DFT results

ScHfTi2N4 (space group P2/m, no. 10); PET-OMat-S (machine-learned potential); volume of the conventional unit cell (8 atoms): 84.60 Å³
Y2MnCoPb2 (space group P-4m2, no. 115); GGA-PBEsol; unit cell volume (6 atoms): 133.0 Å³
LaIrGeN (space group P4/nmm); r²SCAN; cell volume V: 139.8 Å³; number of atoms in the cell: 8
CdSnTeO6 (space group P312, no. 149); MACE-MPA-0 (machine-learned potential); conventional cell volume (9 atoms): 121.2 Å³
GeS (space group C2/m); r2SCAN+rVV10; cell volume: 195.7 Å³; number of atoms in the cell: 8
MgPt2In (space group Cmcm, no. 63); GGA-PBEsol; conventional cell volume: 262.3 Å³; number of atoms in the cell: 16
CdGeP2 chalcopyrite; PBE+U; conventional cell volume: 371.6 Å³; number of atoms in the cell: 16
Li2ZnPbO4 (space group I-42m); HSE; conventional cell volume: 196.7 Å³; number of formula units Z: 2
Lu3NbO7 (space group P1, no. 1); r²SCAN; unit cell volume: 274.6 Å³; number of atoms in the cell: 22
Ca3AlN (space group Pm-3m, no. 221); r2SCAN+D3(BJ); unit cell volume (Z = 1): 115.9 Å³
V4Pd (space group Fmmm, no. 69); GGA-PBEsol; unit cell volume (Z = 4): 265.5 Å³; volume per atom: 13.27 Å³
Ca3Fe2Si3O12 (space group Ia-3d); revTPSS; unit-cell volume (160 atoms): 1773 Å³